DFT results

Compound	Symmetry	System	Method	Remark	Result
Al1.75Sc0.25O3	R-3c	random alloy	HSE06	-	theoretical band gap with spin-orbit coupling 6.87 eV
Zr5NiZn4	P4/mmm	(101) surface, 9.6 Å film	LDA	-	theoretical band gap 0.00 eV
triclinic C9H6Br2Cl2N4O2	#2	-	r2SCAN + spin-orbit coupling	-	valence spin splitting 0.00 meV; valence spin splitting coefficient α 0.00 eV Å; conduction spin splitting 0.00 meV; conduction spin splitting coefficient α 0.00 eV Å
rhombohedral Ta3WB3	#160	-	r2SCAN	-	volume 12.9 Å³/atom
C3H12Li2N6O7S	C2/c	-	r2SCAN+rVV10	-	quadrupole coupling size (S) 0.259 MHz; highest NQR line (S) 0.147 MHz
monoclinic AgBTe2	#12	-	rev-vdW-DF2	doubtful: it includes the strain energy of another functional's geometry	formation energy 0.13 eV/atom
hexagonal ScFeC2	#194	double counting: fixed, bands: pbesol, kelvin: 600	PBEsol+DMFT at 600 K with a fixed double counting, paramagnetic	-	paramagnet's gap by DMFT 0.0 eV; mass enhancement by DMFT 2.04; electronic heat capacity coefficient γ by DMFT, per formula unit 15.7 mJ/(mol K²); paramagnet's largest lasting local moment along one axis by DMFT 0.93 μB; largest instantaneous local moment along one axis by DMFT 1.97 μB
hexagonal Y3Sc3NiTe2	#189	-	r2SCAN	-	field gradient Vzz (Ni) 4.61 ×10²¹ V/m²; field gradient's asymmetry (Ni) 0.00; quadrupole coupling size (Ni) 18.1 MHz; highest NQR line (Ni) 9.03 MHz; field gradient Vzz (Te) -10.3 ×10²¹ V/m²; field gradient's asymmetry (Te) 0.00
stannite-type Cu2HgSnSe4	-	hafnium-on-tin substitution (Hf_Sn), site fraction 1/4	r2SCAN	-	lattice constant a 5.865 Å; lattice constant c 11.46 Å; mean distance from the doped site to its 4 nearest neighbours 2.536 Å; change in volume per atom -0.203 %
Lu2CdSe4	Fd-3m	at 300 K	r2SCAN+rVV10	-	cubic forces at classical thermal displacements percent of harmonic 20; four phonon percent of heat carrying phonons scattering 13; tunnelling percent of conductivity 5
tetragonal Li2CaGeO4	#121	vacant lithium site (Va_Li)	DD-RSH-CAM	further charges may be stable	transition level above valence band (0/-1) 2.38 eV; transition level below conduction band (0/-1) 5.81 eV
monoclinic Tl5Ce2Br12	#12	-	r2SCAN+U	-	energy above hull 96 meV/atom; density 5.08 g/cm³
cubic CaRh2O4	#227	electrons	r2SCAN + spin-orbit coupling	-	highest power factor over relaxation time (300 K) 24 ×10¹⁰ W/(m K² s); highest power factor over relaxation time (600 K) 54 ×10¹⁰ W/(m K² s); highest power factor over relaxation time (900 K) 69 ×10¹⁰ W/(m K² s)
monoclinic Cs2SiOSe2	#12	-	HSE06	-	theoretical band gap 3.87 eV
orthorhombic Nd2ReC2	#62	-	r2SCAN	-	resistivity times mean free path along worst axis 40.2 ×10⁻¹⁶ Ω m²
tetragonal (NH4)3KCu2Cl8·4H2O	#81	-	r2SCAN+U+rVV10	-	site moments (Cu) 0.70 μB